{"compound": "Tl2PdI2Br4", "space_group": "C2/m", "method": "r²SCAN+rVV10 shifted to the HSE06 gap", "calculated offset of the absorption onset above the band gap [eV]": 0.54, "direct absorption edge (α = 10 μm⁻¹) [eV]": 1.43, "α_direct at λ = 589 nm [per μm]": 66, "η_max of an ideal 0.5 μm thick solar cell (direct transitions only) [%]": 14.9}
{"compound": "La2Au3Zn4Al", "space_group": "P-4m2", "method": "r²SCAN", "closest Au–Zn contact distance [angstrom]": 2.59, "closest Zn–Al contact distance [angstrom]": 2.60, "closest La–Au contact distance [angstrom]": 3.28}
{"compound": "MnGaTaO6", "space_group": "P42nm", "method": "r²SCAN+U", "bulk modulus [GPa]": 236}
{"compound": "CeCoO3", "space_group": "Cmcm", "method": "r²SCAN+U", "closest Co–O contact distance [angstrom]": 2.00, "closest Ce–O contact distance [angstrom]": 2.28}
{"compound": "AgMgRhF6", "space_group": "P-31c", "system": "evaluated at temperature T = 600 K", "method": "r²SCAN", "lattice thermal conductivity (kL) [W/(m K)]": 1.2, "kL (no isotope scattering) [W/(m K)]": 1.2, "phonon thermal conductivity for a grain size of 100 nm [W/(m K)]": 1.1, "phonon thermal diffusivity [mm²/s]": 0.42, "isochoric volumetric heat capacity [MJ/(m³ K)]": 2.85, "specific-heat-weighted anharmonic phonon linewidth in percent of frequency": 6.3}
{"compound": "CsVOCl4", "space_group": "C2", "method": "r²SCAN+rVV10", "electric field gradient Vzz at Cs [×10²¹ V/m²]": 2.68, "quadrupole asymmetry parameter for cesium": 0.25, "absolute value of the nuclear quadrupole coupling constant of cesium [MHz]": 0.222, "max. NQR freq. (Cs) [MHz]": 0.047, "electric field gradient Vzz at V [×10²¹ V/m²]": 2.13, "quadrupole asymmetry parameter for vanadium": 0.69}
{"compound": "SbAsO4", "space_group": "C2/c", "method": "the Bethe-Salpeter equation (on r²SCAN's bands)", "Bethe-Salpeter binding energy Eb of the first singlet exciton [eV]": 0.309, "energy of the first bright exciton relative to the lowest singlet exciton [meV]": 91, "splitting between the lowest singlet and the first non-dark singlet [meV]": 91, "first bright exciton's total oscillator strength [per nm³]": 0.18, "oscillator strength f of the lowest-energy bright exciton, maximized over light polarization [per nm³]": 0.5}
{"compound": "Y3Pd3Ga2", "space_group": "Cmcm", "method": "r²SCAN", "Y 4d electron count per atom (filled states)": 1.9, "centroid of the occupied Y 4d PDOS (EF = 0) [eV]": -2.15, "Pd 4d electron count per atom (filled states)": 9.3, "centroid of the occupied Pd 4d PDOS (EF = 0) [eV]": -3.43, "Ga 4s electron count per atom (filled states)": 1.2, "centroid of the occupied Ga 4s PDOS (EF = 0) [eV]": -6.68}
{"compound": "Cu2MgSiSe3S", "space_group": "Cm", "system": "Cu vacancy, in the growth that favours it most", "method": "r²SCAN with HSE06 band edges", "formation energy ΔEf with the Fermi level at the center of the bandgap [eV]": 0.06}
{"compound": "CsRb2IrH6", "space_group": "Fm-3m", "method": "r²SCAN", "E_hull [meV per atom]": 16, "E_coh per atom [eV/atom]": 2.76, "mass per unit volume [g/cm³]": 4.78, "formation energy per atom including spin-orbit coupling [eV/atom]": -0.427}
{"compound": "Fd-3m HfMo2(110) on Pnma GdGaO3(100)", "method": "r²SCAN+rVV10 with HSE06 band edges", "remark": "this method failed a lab check: a barrier's change between two metals on one substrate; 4f levels left out", "Schottky barrier height for electrons [eV]": 2.31, "Schottky barrier height for holes [eV]": 3.51}
{"compound": "Zr5TaRh6", "space_group": "C2/m", "method": "r²SCAN", "absorption cross section per unit volume of a small sphere in water from 400 to 700 nm [μm²/μm³]": 12, "absorption cross section per unit volume of a small sphere in water from 700 to 1350 nm [μm²/μm³]": 4.7}
{"compound": "β-gallium(III) oxide", "space_group": "C2/m", "system": "carbon–lithium complex (C_{O}–Li_{Ga})", "method": "HSE06", "remark": "C_O–Li_Ga(-2) has rearranged away from the named sites; shallow levels aren't counted", "lowest stable net charge [e]": -2}
{"compound": "ordered Rb0.25K0.5Na0.25Br", "space_group": "P2/m", "method": "optPBE-vdW", "calculated energy band gap [eV]": 4.10}
{"compound": "TaNi6Cu", "space_group": "P-6m2", "method": "SCAN+rVV10", "N(E) within ~0.2 eV of EF [states/eV per atom]": 0.933}
{"compound": "LuYO2(O2)", "space_group": "Cm", "system": "chlorine incorporated on the oxygen sublattice, Wyckoff position 2a at (0.59, 0, 0.78), chemical potentials set by the host's decomposition phases", "method": "r²SCAN with HSE06 band edges", "formation energy ΔEf with the Fermi level at the center of the bandgap [eV]": 3.68}